Computed values

Formula  Space group  Method  ρ_calc [g/cm3]
ilmenite-type NiMnO3  R-3  r2SCAN+U  5.67